Calculated properties

Calculations on p-type carriers in LiK3P2O7 (#20) with HSE06 with spin–orbit coupling (remark: The holes are so heavy that they may hop rather than move in bands, which the calculation assumes) yield a Seebeck coefficient at 300 K (doping 1e+18 per cm³) of 768 μV/K, a Seebeck coefficient at 300 K (doping 1e+19 per cm³) of 569 μV/K, a Seebeck coefficient at 300 K (doping 1e+20 per cm³) of 371 μV/K and a Seebeck coefficient at 300 K (doping 1e+21 per cm³) of 175 μV/K.